DFT results

Task: estimate the r2SCAN+rVV10 with HSE06 band edges result for Pm-3m ZrIr3(111) on P3121 GeO2(10-10) (remark: this method failed a lab check: a barrier's change between two metals on one substrate).
Answer: n-type Schottky barrier height 1.56 eV and p-type Schottky barrier height 3.87 eV

Task: estimate the DFT (r2SCAN) result for Sc2TiAuO in P4/mmm, #123.
Answer: Ti-projected spin moment magnitude from a calculation with spin-orbit coupling 0.65 μ_B

Task: estimate the DFT (r2SCAN) result for ScAlN2 in Pmc2_1, #26.
Answer: bulk/shear modulus ratio 2.80, speed of longitudinal sound waves 8.28 km s⁻¹, transverse sound velocity 4.07 km s⁻¹, average acoustic velocity 4.57 km s⁻¹, Debye temperature θD 592 K and minimum phonon thermal conductivity 1.7 W/m-K

Q: What does DFT (r2SCAN) give for ZrMoSi in Pmmn, #59?
A: The avg. Bader charge (Zr) is 1.35 e, the avg. Bader charge (Mo) is 0.04 e and the avg. Bader charge (Si) is -1.39 e.

Task: estimate the DFT (r2SCAN) result for Zr2RuO6 in P2_1/c, #14.
Answer: mean atomic volume 11 Å³/atom

Task: estimate the Eliashberg theory (on r2SCAN's linear response, with PBEsol's spin-orbit correction) result for HfNbInC in P-3m1.
Answer: γ (r2SCAN, with SOC correction if any) 2.65 mJ/(mol K²), Tc (anisotropic Eliashberg, r2SCAN, any SOC correction included) 0.0 K, electron-phonon coupling parameter λel-ph 0.22, isotropic Eliashberg Tc 0.0 K, λ × mean-squared phonon energy from r2SCAN (SOC correction included, if any) 206 meV² and logarithmic moment ω_log of the Eliashberg spectral function at the r2SCAN level, after any spin-orbit correction 20.6 meV

Q: What does DFT (r2SCAN) give for La2CuAlS5 in Cmc2_1, #36 (calculated at 300 K)?
A: The median vg (heat carriers, lowest-κ direction) is 2.1 km s⁻¹ and the median τ of heat-carrying phonons along the direction of lowest κ is 18 ps.

Q: What does HSE12 give for Cd4Cu in I4/mmm, #139?
A: The mean atomic volume is 20 Å³/atom.

Q: What does DFT (r2SCAN) give for Sr6InGa in I4/mmm, #139?
A: The DOS at the Fermi level is 0.72 per eV per atom.

Q: What does DFT (r2SCAN) give for ScGe in Cmcm?
A: The colour parameter L* is 71, the CIE 1976 a* coordinate is -3, the CIE 1976 b* coordinate is 0.00 and the chroma (C*ab) is 3.

Q: What does HSE06 + spin-orbit coupling give for electrons in GaGeTe in R-3m?
A: The largest ratio of power factor to scattering time at 300 K is 16 ×10¹⁰ W/(m K² s), the largest ratio of power factor to scattering time at 600 K is 40 ×10¹⁰ W/(m K² s) and the largest ratio of power factor to scattering time at 900 K is 64 ×10¹⁰ W/(m K² s).

Task: estimate the MACE-MPA-0 (machine-learned potential) result for InBiTe2 in C2/c, #15.
Answer: formation energy from the elements -0.1 eV per atom

Task: estimate the r2SCAN+U+rVV10 result for SrMnInBr5 in C2/c, #15.
Answer: average QTAIM atomic volume of Sr 19.5 Å3, average QTAIM atomic volume of Mn 15.2 Å3, average QTAIM atomic volume of In 34.1 Å3 and average QTAIM atomic volume of Br 43.0 Å3

Task: estimate the r2SCAN + spin-orbit coupling result for Sn2Sb2Te5 in P-3m1, #164 (remark: The undoped crystal's own electrons and holes change the coefficient by 10 μV/K or more up to 10¹⁸ per cm³ at 300 K, up to 10¹⁹ at 600 K and up to 10²⁰ at 900 K, and the second set's often at heavier doping and lower temperature too. Those values hang on the gap, and on giving electrons and holes the same relaxation time. r2SCAN usually makes a gap too narrow. HSE06 gives these bands a gap of 0.15 eV).
Answer: undoped a-axis Seebeck coefficient at 300 K 81 μV/K, undoped a-axis Seebeck coefficient at 600 K 124 μV/K, undoped c-axis Seebeck coefficient at 300 K 298 μV/K, undoped c-axis Seebeck coefficient at 600 K 339 μV/K and undoped c-axis Seebeck coefficient at 900 K 261 μV/K

Q: What does r2SCAN+rVV10 give for FrSeO2Cl in P2_1/m, #11?
A: The absolute value of eQV_zz/h at the chlorine nucleus is 27.7 MHz, the highest nuclear quadrupole resonance frequency of chlorine is 13.9 MHz, the electric field gradient Vzz at O is 11.6 ×10²¹ V/m², the asymmetry parameter η of the O EFG tensor is 0.85, the absolute value of eQV_zz/h at the oxygen nucleus is 7.16 MHz and the highest nuclear quadrupole resonance frequency of oxygen is 1.94 MHz.

Q: What does r2SCAN shifted to the HSE06 gap give for RaSr2O3 in P-3m1, #164?
A: The static index of refraction (electronic only) is 1.89, the ε∞ is 3.56, the real refractive index (589 nm) is 1.93, the birefringence Δn at long wavelengths is 0.002, the birefringence at 589 nm is 0.001 and the Abbe number is 31.

Q: What does DFT (r2SCAN) give for ZrTiAsP in P-6m2, #187?
A: The real part of the relative permittivity at 633 nm is 3.2 and the ε″(633 nm) is 22.

Q: What does hybrid DFT (HSE06) give for a Pr self-interstitial in Pr2(HPO3)3·H2O in P2_1/c, #14 (remark: 4f levels left out)?
A: The acceptor ionization energy (0/-) is 5.16 eV, the E_CBM - E(0/-) is 2.27 eV, the E(-/2-) - E_VBM is 5.71 eV, the E_CBM - E(-/2-) is 1.71 eV, the E(2-/3-) - E_VBM is 5.74 eV and the E_CBM - E(2-/3-) is 1.69 eV.

Task: estimate the DFT (r2SCAN) result for AlP in P4_2/mnm, #136 (calculated at 600 K).
Answer: median mean free path Λ of thermal energy carriers 57 nm, median vg of heat-carrying phonons 4.0 km s⁻¹ and median lifetime of heat-carrying phonons 13 ps

Q: What does hybrid DFT (HSE06) give for SrCuSi in P6_3/mmc, #194?
A: The mean atomic volume is 23 Å³/atom.

Q: What does DFT (r2SCAN) give for Ba2CdAs2 in Pnma, #62?
A: The electronic part of the relative permittivity at the r²SCAN level is 9.49.

Task: estimate the r2SCAN+D3(BJ) result for Cd5OS4 in I-4m2, #119.
Answer: formation energy from the elements -0.9 eV per atom

Task: estimate the DFT (r2SCAN) result for Gd7O12 in R-3, #148.
Answer: modulus of rigidity 30.8 GPa, Young's modulus 86.0 GPa, lateral contraction ratio ν 0.40, ρ_calc 7.70 g cm⁻³, modulus of hydrostatic compression 138 GPa and universal elastic anisotropy (AU) 4.3

Task: estimate the hybrid DFT (HSE06) result for Co(VO)2(PO4)2 in P2_1/c, #14.
Answer: maximum magnitude of the atomic-sphere moment μ(Co) 2.63 μ_B and maximum magnitude of the atomic-sphere moment μ(V) 0.75 μ_B